Simulation summary

formula, symmetry, case, lab value, method, remark, result
Ta4Nb5Au, "P4/mmm, #123", -, -, DFT (r2SCAN), -, L* 79; CIELAB a* 4; CIELAB yellow-blue coordinate b* 7; chroma (C*_ab) 8
CuZn2AlS4, "I-42m, #121", -, -, DD-r2SCANH with spin-orbit coupling, -, DD-r²SCANH E_g(min. direct) − E_g(fundamental) 0.00 eV
CrVO4-type indium orthophosphate, -, Mg_{In} center, -, r2SCAN with HSE06 band edges, further charges may be stable, "0–0 transition energy for electron capture starting from charge state 0 2.92 eV; lattice relaxation energy for electron capture by the 0 charge state 1.44 eV; mean phonon energy E_ph for capture of an electron by the 0 charge state 92 meV; S (Huang–Rhys, lower bound) for e⁻ capture at q = 0 15.7; classical nonradiative multiphonon (NMP) barrier for electron capture in charge state 0 0.39 eV; vertical emission energy for radiative electron capture by the 0 state 1.49 eV"
Ga5Al3N4P4, Pm, "neutral P vacancy (site 3 of 4), 32-atom cell, from the pure elements", -, r2SCAN+rVV10, -, formation energy 2.30 eV
silver gallium disulfide, "P3m1, #156", -, "AgGaS2 (I-42d): Poisson's ratio 0.37, Debye temperature 255 K (single crystal)", DFT (PBEsol), -, stiffness matrix element C33 193.4 GPa; stiffness matrix element C44 17.23 GPa; polycrystalline Poisson's ratio ν (Hill average) 0.364; longitudinal wave speed c_L in a polycrystal 4.667 km/s; isotropic aggregate V_S 2.161 km/s; elastic Debye temperature θ_D 274.7 K
film of MgV2O6(10-1) on La2SiO5(010), -, -, -, r2SCAN+rVV10 with HSE06 band edges, -, valence band discontinuity ΔE_v (positive if higher in MgV2O6) -0.59 eV; conduction band discontinuity ΔE_c (positive if higher in MgV2O6) -2.85 eV
Li2Cu2PaTe4, "C2/m, #12", -, -, r2SCAN+rVV10, -, EFG V_zz (Li) 0.087 ×10²¹ V/m²; asymmetry parameter η of the Li EFG tensor 0.02; magnitude of C_Q(Li) 0.084 MHz; highest-frequency Li NQR line 0.042 MHz; EFG V_zz (Cu) 1.24 ×10²¹ V/m²; asymmetry parameter η of the Cu EFG tensor 0.89
L12 Cu3Al, Pm-3m, (110) surface, -, DFT (r2SCAN), -, γ_surf 1.73 J m-2